Computed values

Crystal  Space group  Functional  Remark  Result
Mn4Co4CN  P4/mmm, no. 123  LDA  doubtful  cell volume V 95.82 Å³; number of atoms in the cell 10
CdO  I4/m, no. 87  r²SCAN  -  cell volume V (16 atoms) 309.0 Å³
TlPbVO4  Ama2, no. 40  r²SCAN  -  cell volume V 514.1 Å³; number of atoms in the cell 28
K2TiWN4  I-4, no. 82  GGA-PBEsol  -  cell volume V 274.5 Å³; number of formula units Z 2; volume per atom 17.16 Å³
CoPd3  I4/mmm  LDA  -  cell volume V (8 atoms) 106.5 Å³
CuAl3  I4/mmm, no. 139  r²SCAN  -  cell volume V (Z = 2) 117.8 Å³
CaLa2SnC  P4/mmm  HSE  -  cell volume V 136.9 Å³; number of formula units Z 1
InBiS2  P2/c, no. 13  PET-MAD-S 1.6 (machine-learned potential)  -  cell volume V (8 atoms) 202.8 Å³
WFe2CoP2  Pmn21, no. 31  revTPSS  -  cell volume V (Z = 2) 134.5 Å³
Rb2LiRhBr6  Fm-3m, no. 225  r2SCAN+rVV10  -  cell volume V (Z = 4) 1120 Å³; volume per atom 28.01 Å³
Ra2ZrO4  I4/mmm  PET-MAD-S 1.6 (machine-learned potential)  -  cell volume V (Z = 2) 254.1 Å³
cubic PbZrO3  -  revPBE  -  cell volume V 74.41 Å³; number of formula units Z 1
Fe2O3  Cmc21, no. 36  r2SCAN+U  -  cell volume V (20 atoms) 318.2 Å³
AlNbC2  R-3m, no. 166  GGA-PBE  -  cell volume V (hexagonal axes) 126.7 Å³; number of atoms in the cell 12
MgZn2-type PuOs2  -  LDA  -  cell volume V 203.1 Å³; number of atoms in the cell 12
Sr2Zr3O8  C2/m, no. 12  r2SCAN+D3(BJ)-ATM  -  cell volume V (Z = 2) 397.3 Å³; volume per atom 15.28 Å³
NiAs-type PtSn  P63/mmc  r²SCAN  -  cell volume V 80.91 Å³; number of formula units Z 2
SnSi11  C222, no. 21  GGA-PBEsol  -  cell volume V 384.9 Å³; number of atoms in the cell 24; volume per atom 16.04 Å³
MnFe2Co  P-6m2, no. 187  GGA-PBE  doubtful  cell volume V 42.39 Å³; number of formula units Z 1
TlAgSe  P4/nmm  BEEF-vdW  -  cell volume V (6 atoms) 166.1 Å³
HfZrCN  P-6m2, no. 187  GGA-PBEsol  -  cell volume V 96.56 Å³; number of formula units Z 2
TaWSi4  Cmmm  MACE-MPA-0 (machine-learned potential)  -  cell volume V 166.3 Å³; number of atoms in the cell 12
PtPdSi  P4/nmm  GGA-PBE  -  cell volume V 94.50 Å³; number of atoms in the cell 6
Fe3CoMnNi  P4mm, no. 99  MEAM (force field)  -  cell volume V (Z = 1) 70.29 Å³